Simulation summary

compound  space group  theory  result
PbLi2GeS4  I-42m, tetragonal  LDA  cell volume V (16 atoms) 317.4 Å³
ordered AlAs0.5Sb0.5  R3m, rhombohedral  SG4  cell volume V (hexagonal axes, 12 atoms) 309.9 Å³; volume per atom 25.83 Å³